Compound	Space group	System	Theory	Remark	Result
K4BaNb5O15	C2/m	(100) slab	r²SCAN	-	r²SCAN adsorption energy of H 0.23 eV
BaMnAs	P4/nmm	-	PBEsol+DMFT	-	largest persistent d-electron local moment in the paramagnet 2.524 Bohr magnetons; largest equal-time local magnetic moment of any d shell 2.970 Bohr magnetons
Ti3V3Sn2	R32	-	r²SCAN	-	ΔEf -0.22 eV/atom
trinickel boride (010)/beryllium telluride (110) junction	-	-	r2SCAN+rVV10	this method failed a lab check: work of separation	work of interfacial separation 2.28 J/m2